Calculated properties

## Sr₂Pd₃SnAs₄ (P4̄m2)
DFT (r2SCAN) results
colour CIELAB (L*): 70
colour CIELAB (a*): 5
colour CIELAB (b*): 2
colour CIELAB (C*): 5

## CaMnCoGe2 (I-4m2)
DFT (r2SCAN) results
colour CIELAB (L*): 74
colour CIELAB (a*): -1
colour CIELAB (b*): 3
colour CIELAB (C*): 3